Calculated properties

Crystal; Symmetry; experiment; Method; Remark; Formation enthalpy [eV atom⁻¹]
Ca2BiNbO6; P4/mmm; -; SevenNet-l3i5 (machine-learned potential); -; -2.06
Cl2·2H2O; Cm; -; r2SCAN+D4; -; -0.82
GaCu; P3m1; -; DFT-r2SCAN; -; 0.09
TiPtSi; F-43m; -; revTPSS; -; -0.89
CsHg2AlS4; I-42d; -; DFT-PBE; -; -0.77
YMn6Sn6; P6/mmm; -; DFT-PBEsol; doubtful: it includes the strain energy of another functional's geometry; -0.17
A15 Zr3Au; -; -; MS2; doubtful: it includes the strain energy of another functional's geometry; -0.38
RaSr3; P6_3/mmc; -; DFT-PBEsol; -; 0.02
HgTa2O6; P-31m; -; DFT-r2SCAN; -; -2.46
B20 NiSi; P213; NiSi (Pnma): formation enthalpy = -20.6 kcal/mol (298 K); RPBE; doubtful: it includes the strain energy of another functional's geometry; -0.33
Li3ScO3; R-3c; -; DFT-r2SCAN; -; -2.56
D022-TiGa3; I4/mmm; -; LAK; doubtful: it includes the strain energy of another functional's geometry; -0.35
Na2Cd(CO3)2; R-3; -; DFT-r2SCAN; -; -1.70
LiCr7O8; Immm; -; r2SCAN+U; -; -1.88
RuMg; P-6m2; -; DFT-r2SCAN; -; 0.20
Rb2W3O9(TeO3); P31c; -; DFT-r2SCAN; -; -2.17
Zr3O4Te2; P4/nmm; -; r2SCAN+rVV10; -; -2.86
CsAgF6; R-3; -; r2SCAN+rVV10; -; -1.57
Sc2Sn3I8Br4; P-1; -; r2SCAN+rVV10; -; -1.08
Li4Cu4P3; P-3m1; -; DFT-r2SCAN; -; -0.46
Li3Y3PbBi2; P-6m2; -; DFT-r2SCAN; -; -0.73
NbOCl2; C2; formation enthalpy = -185.1 kcal/mol (298 K); r2SCAN+rVV10; -; -2.13
ZrCoBi; F-43m; -; DFT (LDA); -; -0.48
NbMo2Ge; P4_2/mmc; -; DFT-r2SCAN; -; -0.27
Sr2PbFeO6; I4/m; -; r2SCAN+U; -; -2.07
inverse perovskite Ca3SnO; -; -; DFT-r2SCAN; -; -1.81
CuNiAl3; P3m1; -; RPBE; doubtful: it includes the strain energy of another functional's geometry; -0.39
CdHgS2; Cm; -; DFT-PBE; doubtful: it includes the strain energy of another functional's geometry; -0.39
NaMnI4; Cc; -; DFT-r2SCAN; -; -0.82
Li2BaGeO4; P6_3cm; -; DFT-r2SCAN; -; -2.38
Gd2Ag2Cd; P4/mbm; -; DFT-r2SCAN; -; -0.28
Ag2SeS4; Fmm2; -; DFT-PBE; -; -0.01